formula, symmetry, functional, result
Y4SnPSe2, P2/m, r²SCAN+rVV10, interband ε2 (0.5 eV) 6.8; interband ε2 (0.75 eV) 5.2; interband ε2 (1 eV) 4.1; interband ε2 (1.25 eV) 6.5; interband ε2 (1.5 eV) 8.9; interband ε2 (2 eV) 7.8
BaLa2Ag3, P4/mmm, r2SCAN meta-GGA, interband ε2 (3 eV) 8.3; interband ε2 (5 eV) 5.7
TaPt9Zn2, P4/mmm, r2SCAN meta-GGA, interband ε2 (0.5 eV) 32; interband ε2 (0.75 eV) 34; interband ε2 (1 eV) 43; interband ε2 (1.25 eV) 31; interband ε2 (1.5 eV) 29; interband ε2 (2 eV) 41
Hf2MoAl, P4/mmm, r2SCAN meta-GGA, interband ε2 (0.5 eV) 38; interband ε2 (0.75 eV) 27; interband ε2 (1 eV) 20; interband ε2 (1.25 eV) 19; interband ε2 (1.5 eV) 19; interband ε2 (2 eV) 19